Calculated properties

compound & symmetry & method & result \\
\hline
NiPtGeSi & P4mm & PET-OMat-S (machine-learned potential) & lowest ω_opt(Γ) (< 0 if imaginary) 77.83 1/cm \\
AlIn₃Pd₄ & Pm-3m & DFT-r2SCAN & volume per atom 19.2 Å³ per atom \\
Ga₅Zn₆Y₃ & Immm & DFT-r2SCAN & ΔH_f -0.51 eV/atom \\
ScRbO₂ & R-3m & DFT-r2SCAN & electron large-polaron effective mass 1.029 m_0; Fröhlich polaron coupling constant α_e of conduction-band electrons 2.44; electron Fröhlich polaron binding energy E_pol 168.5 meV; average LO phonon energy 67 meV; electronic dielectric constant used for the polaron calculation 3.75; zero-frequency permittivity ε(0) used in polaron modelling 17.3 \\
CuAl2-type TiN₂(001) surface & - & DFT-PBE & WF 4.41 eV \\
TaNa₂KSe₄ & I-42m & DFT-r2SCAN & volume per atom 30.9 Å³ per atom \\
Ra₂NI & P-3m1 & r2SCAN+rVV10 & pressure coefficient of the mean refractive index 18.26 10⁻³ per GPa; max. stress optical coefficient (SOC) 103.1 per TPa; highest AO figure of merit for longitudinal acoustic waves 44.19 10⁻¹⁵ s³/kg; maximum n⁷p²/(ρv) for Brillouin scattering 577 10⁻⁹ m² s/kg \\
SnTiO₃ & P-31m & r2SCAN+rVV10 & volume per atom 19.9 Å³ per atom \\